r2SCAN gives rhombohedral Sc3Co7Al2 [R-3m] an energy above hull of 51 meV/atom, a cohesive energy of 4.68 eV/atom, a states at Fermi level of 0.71 per eV per atom, an unenhanced Sommerfeld coefficient of 20.0 mJ/(mol K²) and a density of 6.03 g/cm³.
PBEsol+DMFT predicts that hexagonal Hf3Zr3CoSb2 [P-62m] has an electronic heat capacity coefficient γ of 17.379 mJ/(mol K²).